DFT results

compound & symmetry & functional & remark & result \\
\hline
LiIrNiGa & Imm2 & BEEF-vdW & - & cell volume V 100.9 Å³; number of atoms in the cell 8 \\
Ag$_2$HgSnS$_2$Te$_2$ & Fmm2 & DFT (PBEsol) & - & unit-cell volume 900.1 Å³; number of atoms in the cell 32; volume per atom 28.13 Å³ \\
Al$_3$B$_3$N$_4$As$_2$ & Cm & PET-OMAD-S (machine-learned potential) & - & unit-cell volume (24 atoms) 335.4 Å³ \\
BaHfO2 & R3m & MACE-MPA-0 (machine-learned potential) & - & conventional cell volume (hexagonal axes, Z = 3) 240.4 Å³ \\
MoCo3Si3Ge & P1 & PET-OMat-S (machine-learned potential) & - & conventional cell volume (Z = 1) 99.80 Å³ \\
NiTe & R3m & DFT (r2SCAN) & - & conventional cell volume (hexagonal axes) 344.2 Å³; number of atoms in the cell 18; volume per atom 19.12 Å³ \\
Mg & Im-3m & DFT (r2SCAN) & - & volume of the conventional unit cell (2 atoms) 45.07 Å³ \\
La$_2$MnO$_4$ & I4/mmm & DFT (r2SCAN) & - & conventional cell volume 196.3 Å³; number of formula units Z 2 \\
rhombohedral Al4C3 & R-3m & AM05 & - & cell volume (hexagonal axes, Z = 3) 240.9 Å³ \\
Ba5GeBr5 & C2/m & DFT (r2SCAN) & - & volume of the conventional unit cell 900.5 Å³; number of formula units Z 2; volume per atom 40.93 Å³ \\
1T-chromium ditelluride & - & PBE+D3 & D3 may have made this false & unit cell volume 72.24 Å³; number of atoms in the cell 3 \\
Pb3Sb2Te6 & R-3m & r²SCAN+rVV10 & - & unit-cell volume (hexagonal axes) 1106 Å³; number of formula units Z 3 \\
BiInWO$_6$ & Pna2$_1$ & DFT (r2SCAN) & - & conventional cell volume (36 atoms) 474.8 Å³; volume per atom 13.19 Å³ \\
fcc calcium & Fm$\bar{3}$m & optB88-vdW & - & volume of the unit cell (4 atoms) 161.3 Å³ \\
NbFe$_2$ & Fd$\bar{3}$m & DFT (r2SCAN) & - & volume of the conventional unit cell 327.8 Å³; number of formula units Z 8 \\
TiPdGe & P$\bar{6}$m2 & DFT (PBEsol) & - & unit cell volume 45.16 Å³; number of atoms in the cell 3 \\